DFT results

HSE06 on a learned potential's paths run on GaAlN2 (P3m1), N migration by the vacancy mechanism, charge: -3, path: the easiest finished: activation barrier for hopping = 2.94 eV
DFT (PBEsol) run on Au2 Ge1 Y3 (P4/mmm, no. 123) finished: lowest zone-center optical phonon frequency (negative if imaginary) = 38.57 1/cm, ρph(300 K) in the ab plane = 54.75 micro-ohm cm, c-axis electron-phonon resistivity at 300 K = 83.95 micro-ohm cm, e-ph coupling constant = 0.811, electron mean free path at 300 K = 3.023 nm
r²SCAN+rVV10 run on Fd-3m SrPd2(111) on Fm-3m Au(111) finished: work of separation per unit area = 2.14 J m⁻², minimum distance across the interface d_min = 2.76 Å, CPD = -2.36 eV
r²SCAN+rVV10 run on silver antimony diselenide (AgSbSe2) (C2/c, no. 15) finished: effective mass of electrons along the crystallographic b axis = 0.30 m₀, electron effective mass at 8° from the normal to the ab plane = 0.49 m₀, me* at 8° from a = 2.1 m₀
r²SCAN+U+rVV10 shifted to the HSE06 gap run on Cr1 F6 Sn2 (C2/c, no. 15) finished: threshold energy for direct absorption of 1 per micrometer = 3.21 eV, computed absorption edge offset above Eg = 0.06 eV, threshold energy for direct absorption of 10 per micrometer = 5.14 eV, absorption coefficient at 589 nm from direct transitions = 0.00 per μm, ideal solar cell efficiency for a 0.5 μm thick absorber with direct absorption only = 2.3 %
hybrid DFT (HSE06) run on YAG (yttrium aluminum garnet) (Ia-3d, no. 230), aluminum interstitial (Al_i) (remark: further charges may be stable) finished: zero-phonon transition energy for hole capture by the q = +2 defect = 5.12 eV, lattice relaxation energy for hole capture by the +2 charge state = 2.15 eV, average phonon energy for hole capture in charge state +2 = 57 meV, lower bound on the electron–phonon coupling strength (Huang–Rhys S) for hole capture at defect charge +2 = 37.8, classical activation barrier to radiationless hole capture at a centre of charge +2 = 1.03 eV, luminescence peak if a centre of charge +2 captures a hole radiatively = 2.97 eV
r²SCAN+U run on Fe3 H6 K1 O14 Se2 (R-3m, no. 166) finished: ΘCW = -447 K
DFT (r2SCAN) run on Co1 Sb1 Sc2 (P2_1/m, no. 11) finished: magnetization M = 0.00 Bohr magnetons per atom
hybrid DFT (HSE06) run on InAl2P2N (I-4m2) finished: computed band gap Eg = 1.10 eV
DFT (r2SCAN) run on Co1 Rh1 Se3 Tl1 (P2_1/m, no. 11) finished: average Tl Bader charge = 0.59 e, average Co Bader charge = 0.64 e, average Rh Bader charge = 0.32 e, average Se Bader charge = -0.52 e
DFT (LDA) run on Cu1 Mn1 Rb1 Te2 (I-4m2, no. 119) finished: magnetization M = 0.98 Bohr magnetons per atom
r²SCAN+rVV10 run on Ag1 La1 S3 Sr1 (Cmcm, no. 63) finished: Vzz(La) = 3.80 ×10²¹ V/m², electric field gradient asymmetry η at the lanthanum nucleus = 0.66, absolute value of the nuclear quadrupole coupling constant of lanthanum = 18.9 MHz, highest nuclear quadrupole resonance frequency of lanthanum = 3.87 MHz